First-principles data

r2SCAN gives ordered Hf<sub>0.75</sub>Zr<sub>0.25</sub>Nb<sub>2</sub> [R3m] a mean Bader charge (Hf) of 1.06 e, a mean Bader charge (Zr) of 1.15 e and a mean Bader charge (Nb) of -0.54 e.

r2SCAN+rVV10 predicts that BiGeLa<sub>4</sub>Se<sub>2</sub> [P2/m] has an elastic constant (C46) of 19.8 GPa.

LDA predicts that D1a Ni<sub>4</sub>W (cell parameters taken from MnNi<sub>4</sub>) has a density of states within about 0.2 eV of the Fermi level of 0.815 states/eV per atom.

r2SCAN+rVV10 gives Sb<sub>Te</sub> in ordered Cd<sub>0.75</sub>Hg<sub>0.25</sub>Te [I-42m] (on 1 of 16 sublattice sites) (remark: doubtful: it includes the strain energy of another functional's geometry) a substitution energy of 1.5 eV.

r2SCAN predicts that Ni2ZrSn [Fm-3m] has a nearest neighbours (Ni–Sn) of 2.71 Å and a nearest neighbours (Ni–Zr) of 2.71 Å.

r2SCAN predicts that intermetallic ZrTi<sub>2</sub>Ga<sub>4</sub>(112) [I4/mmm] has a work function of 4.1 eV.

r2SCAN+rVV10 gives intermetallic In<sub>3</sub>GaBi [P2<sub>1</sub>/m] an electrons per atom (filled shells, In 5s) of 1.3, a band centre from the Fermi level (filled shells, In 5s) of -4.71 eV, an electrons per atom (filled shells, In 5p) of 1.7, an electrons per atom (filled shells, Ga 4s) of 1.2, a band centre from the Fermi level (filled shells, Ga 4s) of -5.78 eV and an electrons per atom (filled shells, Ga 4p) of 2.0.

HSE06 gives the (10-11) surface of Ca2MgO3 [P-3m1] (ending in half a plane of O over Ca, O and Mg, from the bulk band edges) a surface ionization energy of 5.5 eV.

r2SCAN predicts that potassium silver oxide (KAgO) [I4/mmm] has an electron effective mass of 0.70 m_e.

r2SCAN+U gives Y2Mn2O5 [Cmcm] a volume of 13 Å³/atom.

r2SCAN gives intermetallic CaThGa<sub>3</sub> [Cmcm] a nearest neighbours (Ga–Ga) of 2.45 Å, a nearest neighbours (Ca–Ga) of 3.10 Å and a nearest neighbours (Th–Ga) of 3.25 Å.

r2SCAN gives AsFeGeO [Pmc2<sub>1</sub>] a volume of 17 Å³/atom.

r2SCAN predicts that T2-phase B<sub>2</sub>GeTa<sub>5</sub> has an interband ε2 (3 eV) of 15 and an interband ε2 (5 eV) of 12.

r2SCAN+rVV10 gives intermetallic Ba<sub>2</sub>IrGa<sub>2</sub> [R-3m] a resistivity times mean free path along worst axis of 122 ×10⁻¹⁶ Ω m².

LDA gives tin platinum selenide (Sn<sub>2</sub>PtSe<sub>6</sub>) [P-31m] (under biaxial strain of +0.75% in the (0001) plane) a lowest optical phonon at the zone centre (negative if imaginary) of 50.78 cm⁻¹.

r2SCAN+rVV10 gives C6H14O2S2 [P-1] a field gradient Vzz (O) of 16.1 ×10²¹ V/m², a field gradient's asymmetry (O) of 0.30, a quadrupole coupling size (O) of 9.98 MHz, a highest NQR line (O) of 2.94 MHz, a field gradient Vzz (S) of -18.5 ×10²¹ V/m² and a field gradient's asymmetry (S) of 0.35.

r2SCAN gives hexagonal Dy5Si3B [P63/mcm] an interband ε2 (3 eV) of 12 and an interband ε2 (5 eV) of 9.7.

r2SCAN predicts that AgSb(PO4)2 [P-3] has a r2SCAN gap without the coupling of 2.81 eV.

PET-MAD-S 1.6 (machine-learned potential) gives magnesium lithium gallium sulfide (Mg<sub>2</sub>LiGaS<sub>4</sub>) [I-42m] a lowest optical phonon at the zone centre (negative if imaginary) of 124.3 cm⁻¹.

r2SCAN gives a-La<sub>2</sub>O<sub>3</sub>–Nb<sub>2</sub>O<sub>5</sub> (64 mol% La<sub>2</sub>O<sub>3</sub>, 36 mol% Nb<sub>2</sub>O<sub>5</sub>) (remark: a learned potential made the glass) a static dielectric constant of 24.3.

r2SCAN+U gives strontium iron oxide (Sr<sub>3</sub>Fe<sub>2</sub>O<sub>5</sub>) [Cmmm] (remark: has imaginary modes; without LO-TO splitting) a highest zone-center phonon of 563 cm-1.

r2SCAN predicts that KAu(SO4)2 [P-1] has an energy above hull of 0.0 meV/atom, a cohesive energy of 4.07 eV/atom, a density of 4.20 g/cm³ and a formation energy with spin-orbit coupling of -1.330 eV/atom.

r2SCAN+U gives O<sub>8</sub>P<sub>2</sub>Rb<sub>2</sub>V [P2<sub>1</sub>2<sub>1</sub>2<sub>1</sub>] a formation energy of -2.6 eV/atom.

PBEsol predicts that a (11-20) slab of chromium cobalt beryllium boride (Cr<sub>3</sub>CoBe<sub>3</sub>B<sub>2</sub>) [P-62m] has a surface energy of 3.4 J/m2.

r2SCAN predicts that HfMnNiAl5 [I4mm] has a states at the Fermi level of 0.56 per eV per atom.

r2SCAN+rVV10 with HSE06 band edges predicts that C<sub>As</sub> in As<sub>3</sub>Ge<sub>3</sub>Rb [Pnma] (4c site (0.04, 0.25, 0.87), most favorable growth conditions for this defect) has a formation energy with Fermi level in mid gap of 2.41 eV.

r2SCAN+rVV10 gives Rh2Zr4Te13 [C2/m] a formation energy of -0.7 eV/atom.

r2SCAN+rVV10 gives I41/a NbO2(100) on Pna21 BeSiN2(100) a work of separation of 1.70 J/m², a shortest distance across of 1.57 Å and an interface dipole of -1.14 eV.

r2SCAN+rVV10 predicts that Rb3La2BiTe6 [C2/m] has a volume of 40 Å³/atom.

AK13 gives AlHKSb [R3m] a hole mass (harmonic mean over directions) of 0.327 m_e.

HSE06 gives Fe<sub>Zn</sub> in 4H-zinc sulfide (site at 0 0 0, multiplicity 2, Wyckoff letter a) a transition level above valence band (+1/0) of 0.62 eV, a transition level below conduction band (+1/0) of 2.79 eV, a transition level above valence band (0/-1) of 3.24 eV and a transition level below conduction band (0/-1) of 0.16 eV. When ZnS (phase not stated) is measured, the defect level above the valence band is 1.75 eV (for Fe, single donor (0/+)).

r2SCAN+rVV10 gives tetrathallium mercury hexaiodide [P4/mnc] an electron effective mass of 0.36 m_e.